First-principles data

* CsLiOsH6 in Cm: r2SCAN mean electron effective mass 0.40 electron masses
* ordered Ga$_{0.2}$Al$_{0.8}$P$_{0.4}$As$_{0.6}$ in Imm2: vdW-DF-cx (remark: doubtful) mean electron effective mass 0.37 electron masses
* La$_2$WTe$_6$O$_{18}$ in P3c1: r2SCAN+rVV10 mean electron effective mass 0.94 electron masses
* CH6N4O4 in P21/c, at 8 GPa: rVV10 (remark: doubtful) mean electron effective mass 3.14 electron masses
* LaAgZnF$_6$ in P4$_2$nm: r2SCAN mean electron effective mass 0.58 electron masses
* C$_{12}$H$_9$Br$_3$N$_2$Zn in P$\bar{1}$: r2SCAN+rVV10 mean electron effective mass 5.20 electron masses
* TlPaNpO$_6$ in Imma: r2SCAN mean electron effective mass 4.80 electron masses
* Na2ZnCdAs2 in P-4m2: M11-L mean electron effective mass 0.12 electron masses
* Sr3Ga3Ge2TaO14 in P321, +2% biaxial strain in the (0001) plane: HSE06 mean electron effective mass 0.42 electron masses
* LiNiBr$_4$ in I$\bar{4}$: PBEsol+SOC (remark: not the ground state; doubtful) mean electron effective mass 2.44 electron masses
* Pb$_2$CdS$_2$Se in P3m1: rev-vdW-DF2 mean electron effective mass 0.16 electron masses
* YSc$_2$In$_3$S$_6$ in C2/m: LDA (remark: doubtful) mean electron effective mass 1.01 electron masses
* KCaBiBr$_6$ in P$\bar{3}$1c: r2SCAN+rVV10 mean electron effective mass 6.50 electron masses
* CeNI in P4/nmm: rVV10 (remark: doubtful) mean electron effective mass 7.66 electron masses
* CsSbSiS$_4$ in P2$_1$/m: r2SCAN+rVV10 mean electron effective mass 0.59 electron masses
* BaLu$_2$Te$_4$ in Pnma: r2SCAN+rVV10 mean electron effective mass 0.39 electron masses
* AsSeCl in C2/m: TASK (remark: doubtful) mean electron effective mass 0.61 electron masses
* NiNpCl6 in P-31m: r2SCAN+U+rVV10 mean electron effective mass 35.00 electron masses
* LiAgPb2S3 in Cm, on the lattice of NaLiPb2S3: HSE12s+SOC mean electron effective mass 0.37 electron masses
* CsHg$_2$InBr$_4$ in P1: r2SCAN+rVV10 mean electron effective mass 1.50 electron masses
* AlCrW2O8 in P2/c: r2SCAN+U mean electron effective mass 3.20 electron masses
* Lu2S3 in R-3m: rev-vdW-DF2 mean electron effective mass 0.54 electron masses
* MgCrPaO$_6$ in C2: r2SCAN mean electron effective mass 2.80 electron masses
* monoclinic PbPuO₅ in #15: r2SCAN mean electron effective mass 7.90 electron masses
* Na$_3$TeF in Pm$\bar{3}$m: r2SCAN mean electron effective mass 0.27 electron masses
* ZrSnGe$_2$O$_8$ in Cmmm, (1,1) superlattice: r2SCAN mean electron effective mass 0.33 electron masses
* Sr$_3$PtP$_2$ in Pnma: r2SCAN+rVV10 mean electron effective mass 0.89 electron masses
* ZnMn3O6 in P21/c: r2SCAN+U mean electron effective mass 3.80 electron masses
* Sr$_3$PbTe$_4$ in P4/mmm: r2SCAN+rVV10 mean electron effective mass 0.21 electron masses
* Cu$_2$MnO$_5$ in P$\bar{1}$: r2SCAN+U mean electron effective mass 5.20 electron masses
* ScInSnF6 in P3m1: r2SCAN+rVV10 mean electron effective mass 1.10 electron masses
* Li$_2$MgW$_2$O$_8$ in P$\bar{1}$: r2SCAN mean electron effective mass 5.40 electron masses